Calculated properties

[PET-OMat-S (machine-learned potential)] In3GaAsP3 [R3m, rhombohedral]: volume of the conventional unit cell (hexagonal axes) = 619.3 Å³, number of formula units Z = 3
[r2SCAN+rVV10] Nb(SeO3)F3 [P3]: unit-cell volume = 112.7 Å³, number of atoms in the cell = 8, volume per atom = 14.09 Å³
[revTPSS] Mg2BeN2 (magnesium beryllium nitride) [I4/mmm, tetragonal]: conventional cell volume (10 atoms) = 107.5 Å³
[GGA-PBEsol] CaLa2TiO6 (calcium lanthanum titanium oxide) [P21/c, monoclinic]: cell volume = 266.9 Å³, number of atoms in the cell = 20